Computed values

Within r2SCAN, IrGa [C2/m] is found to have an ε<sub>2</sub> at 0.5 eV excluding the intraband (Drude) term of 44, an ε<sub>2</sub> at 0.75 eV excluding the intraband (Drude) term of 32, an ε<sub>2</sub> at 1 eV excluding the intraband (Drude) term of 20, an ε<sub>2</sub> at 1.25 eV excluding the intraband (Drude) term of 15, an ε<sub>2</sub> at 1.5 eV excluding the intraband (Drude) term of 16 and an ε<sub>2</sub> at 2 eV excluding the intraband (Drude) term of 19.
Within r2SCAN with HSE06 band edges, Al replacing Zr (Al<sub>Zr</sub>) in ZrGe<sub>2</sub>O<sub>6</sub> [C2/c] (at the chemical potential limit most favorable to the defect) is found to have a formation energy ΔE<sub>f</sub> with the Fermi level at the center of the bandgap of 0.73 eV.
Y<sub>3</sub>Sc<sub>3</sub>AsS<sub>5</sub> [Cm] was studied in vdW-DF2 (remark: doubtful: it includes the strain energy of another functional's geometry), where its energy relative to the composition-weighted average of Sc<sub>6</sub>AsS<sub>5</sub> and Y<sub>6</sub>AsS<sub>5</sub> in their C2/m forms equals 15.56 meV/atom.
Within r2SCAN, Na<sub>2</sub>InIrS<sub>4</sub> [P2/c] is found to have a magnetic moment per atom of 0.00 Bohr magnetons per atom.
Cs<sub>2</sub>RbNp<sub>2</sub>O<sub>7</sub> [P-1] was studied in r2SCAN+U, where its maximum integrated spin magnetization within an atomic sphere equals 1.65 Bohr magnetons.
δ′-LiAl3 [Pm-3m] was studied in r2SCAN, where its density of states at the Fermi energy equals 0.30 per eV per atom.
Within r2SCAN, Hf<sub>2</sub>AuC [Cmcm] is found to have a DOS(E<sub>F</sub>) (with SOC) of 0.49 per eV per atom.
Within HSE06+D3(BJ), TaPtSe<sub>4</sub> [P-3m1] (50% unlike-species pairs, P-3m1 ordering) is found to have a calculated band-gap energy of 0.00 eV.
In<sub>2</sub>SnS<sub>5</sub> [P1] was studied in PET-MAD-S 1.6 (machine-learned potential), where its lowest zone-center optical phonon frequency (negative if imaginary) equals 43.17 1/cm.
Rb<sub>3</sub>WO<sub>3</sub>F<sub>3</sub> [R3] (using the K<sub>3</sub>WO<sub>3</sub>F<sub>3</sub> cell parameters) was studied in r2SCAN, where its static k value equals 6.1.
CaBiO<sub>3</sub> [C2/m] was studied in r2SCAN, where its Ca-site V<sub>zz</sub> equals -2.73 ×10²¹ V/m², its asymmetry parameter of the electric field gradient at Ca equals 0.79, its magnitude of C<sub>Q</sub>(Ca) equals 2.70 MHz and its highest Ca NQR frequency equals 0.539 MHz.
Ag replacing Zn (Ag<sub>Zn</sub>) in wolframite-type zinc molybdenum oxide (sublattice concentration 1/4) was studied in r2SCAN+D3(BJ)-ATM, where its substitution energy equals 3.75 eV.
Al5AsSb4 [R3m] (+1% uniaxial strain along [1-100]) was studied in HSE06 (remark: without LO-TO splitting), where its highest Γ-point phonon frequency equals 362 1/cm.
VIrGa [Cmcm] was studied in r2SCAN, where its DOS(E<sub>F</sub>) (with SOC) equals 0.51 per eV per atom.
Sc3PdAl3Sn2 [P-62m] was studied in r2SCAN, where its stiffness coefficient c<sub>11</sub> equals 143 GPa, its stiffness coefficient c<sub>12</sub> equals 65.3 GPa, its stiffness coefficient c<sub>13</sub> equals 62.3 GPa, its stiffness coefficient c<sub>33</sub> equals 169 GPa and its stiffness coefficient c<sub>44</sub> equals 72.5 GPa.
NaNd3GeS7 [P63] was studied in r2SCAN, where its K<sub>0</sub> equals 67 GPa.
Within PBEsol, Ni replacing Cr (Ni<sub>Cr</sub>) in TaNb<sub>2</sub>CrN<sub>2</sub> [P4/nmm] (sublattice concentration 1/8) is found to have a D(E) averaged from about 0.4 eV below to about 0.4 eV above E<sub>F</sub> of 0.599 states/eV per atom.
1L-ZrSSe/1L-HfSe<sub>2</sub> was studied in r2SCAN+rVV10, where its interlayer binding energy per unit area equals 13.8 meV/Å^2, its interfacial distance equals 3.43 Å and its interfacial dipole step ΔV equals 0.0315 eV.
RbNiAsO<sub>4</sub> [R-3] was studied in HSE06, where its calculated band-gap energy equals 4.77 eV.
Ti<sub>2</sub>TaIr<sub>3</sub> [Pmma] was studied in r2SCAN, where its Ti-site V<sub>zz</sub> equals -1.44 ×10²¹ V/m², its asymmetry parameter of the electric field gradient at Ti equals 0.32, its magnitude of C<sub>Q</sub>(Ti) equals 8.60 MHz, its highest Ti NQR frequency equals 1.82 MHz and its Ta-site V<sub>zz</sub> equals 6.14 ×10²¹ V/m².
Within r2SCAN, Sr2Pd3PtSi4 [P-4m2] is found to have a reflectance at 450 nm of 51 %, a reflectance at 550 nm of 65 %, a reflectance at 633 nm of 71 % and a reflectance at 650 nm of 72 %.
Fe2NbSb [P3m1] was studied in r2SCAN+rVV10 (remark: the magnetic order is undecided), where its site magnetic moment (max.) equals 2.84 Bohr magnetons, its magnetic polarization J equals 0.50 T, its magnitude of the spin polarization at the Fermi level equals 79 % and its FM stabilisation energy against the most favourable competing order equals 0.0 meV per magnetic atom.
Within r2SCAN, Hf<sub>2</sub>Cr<sub>3</sub>Si [P6<sub>3</sub>/mmc] is found to have a reflectance at 450 nm of 53 %, a reflectance at 550 nm of 58 %, a reflectance at 633 nm of 59 % and a reflectance at 650 nm of 60 %.
Co<sub>2</sub>TaAl [Fm-3m] was studied in the RPA on formation and cohesion (on r2SCAN's orbitals) (remark: from ferromagnetic hcp Co), where its RPA energy of formation ΔE<sub>f</sub> equals -0.392 eV/atom.